Simulation summary

Bi$_{2}$Fe$_{4}$O$_{9}$ in Pbam (gap: own, wavelength: 413, thickness: 200) was studied in r²SCAN+U with independent particles and r²SCAN+U's gap, where its variation of the optical absorption onset with polarisation equals 0.04 eV, its optical absorption coefficient α at 413 nm equals 4.68 per μm, its photovoltaic efficiency limit for an absorber thickness of 200 nm equals 6.6 % and its independent-particle electronic dielectric constant equals 5.33. Within r²SCAN+U with independent particles and r²SCAN+U's gap, RhVO$_{4}$ in C2/m is found to have a variation of the optical absorption onset with polarisation of 0.28 eV, an independent-particle electronic dielectric constant of 8.26, an optical absorption coefficient α at 589 nm of 10.58 per μm and a photovoltaic efficiency limit for an absorber thickness of 50 nm of 15.9 %.